Simulation summary

AuKC2 (P42/mmc) by LDA (remark: doubtful: it relaxed to a cell whose proportions differ from the given one's by over 8%) -> unit cell volume 178.4 Å³, number of formula units Z 2
rock-salt CaSe (Fm-3m) by HSE06 -> unit cell volume (8 atoms) 210.2 Å³, volume per atom 26.28 Å³